First-principles data

Within PBEsol+U, GdCo5 (P6/mmm) (remark: not the ground state) is found to have a net moment per formula unit of 13.89 μB.

BaZrB2O6 (P21) was studied in r²SCAN, where its magnetic moment equals 0.00 μB/formula unit.

Within PBE, Cu2Co3 (P3m1) (remark: another spin order may be lower) is found to have a total magnetic moment of 4.73 μB/formula unit.

Within r²SCAN, CuCs2Sb (C2/m) is found to have a magnetic moment of 0.00 μB/formula unit.